DFT results

crystal & space group & system & theory & remark & result \\
\hline
K2SrZnBi2 & Pmc21 & - & r²SCAN+rVV10 & - & Bi 6p electron count per atom (filled states) 4.7; DOS-weighted average of E − EF over occupied Bi 6p states -1.60 eV \\
C17H16N4 & Pc, #7 & - & DFT-HSE06 & - & calculated direct band gap 1.86 eV; bandgap calculated with spin–orbit coupling (SOC) 1.80 eV \\
Sc-Ir-Ga compound Sc3Ir4Ga & R-3m, #166 & - & DFT-r2SCAN & - & plasma frequency 0.58 eV; √⟨v_F²⟩ 4.45 ×10⁵ m/s; ρ0λ product 721 ×10⁻¹⁶ Ω m²; plasma frequency along the direction where it is lowest 0.55 eV; Drude plasma energy (maximum over directions) 0.60 eV; best-axis ρλ 690 ×10⁻¹⁶ Ω m² \\
strontium magnesium rhodium oxide (Sr2MgRhO6) & I4/m, #87 & - & DFT-r2SCAN & - & vibrational contribution to the free energy at 50 K 60 meV atom⁻¹; vibrational contribution to the free energy at 100 K 58 meV atom⁻¹; vibrational contribution to the free energy at 200 K 47 meV atom⁻¹; vibrational contribution to the free energy at 298 K 28 meV atom⁻¹; vibrational contribution to the free energy at 600 K -66 meV atom⁻¹; vibrational contribution to the free energy at 1000 K -248 meV atom⁻¹ \\
SrC2O2N2 (strontium cyanate) & R3c, #161 & - & DFT-r2SCAN & - & mass density 3.32 g/cm³; formation energy with respect to competing phases -4 meV atom⁻¹; cohesive energy (E_coh) 5.98 eV/atom \\
CaYbC2Br & P-1, #2 & - & DFT-r2SCAN & - & 400–700 nm absorption cross section per volume of a sphere in water in the small-particle limit 19 μm²/μm³; 700–1350 nm absorption cross section per volume of a sphere in water in the small-particle limit 17 μm²/μm³ \\
KAg2MnCl8 & P-1 & - & r²SCAN+U+rVV10 & - & E_f -1.01 eV/atom \\
cubic NiP2 & Pa-3 & electrons & r²SCAN with spin–orbit coupling & The undoped crystal's own electrons and holes change the coefficient by 10 μV/K or more up to 10²⁰ per cm³ at 300 K, up to 10²¹ at 600 K and up to 10²¹ at 900 K, and the second set's often at heavier doping and lower temperature too. Those values, of which some even have their sign reversed, hang on the overlap, and on giving electrons and holes the same relaxation time. r2SCAN can close a real gap. HSE06 gives these bands no gap & thermoelectric power at 900 K and a carrier density of 1e+18 cm⁻³ 101 μV K⁻¹; thermoelectric power at 900 K and a carrier density of 1e+19 cm⁻³ 99 μV K⁻¹; thermoelectric power at 900 K and a carrier density of 1e+20 cm⁻³ 83 μV K⁻¹; thermoelectric power at 900 K and a carrier density of 1e+21 cm⁻³ -80 μV K⁻¹ \\